Computed values

1. Cs₂PdC₂ [P3̄m1]: GGA-PBEsol unit-cell volume (5 atoms) 141.4 Å³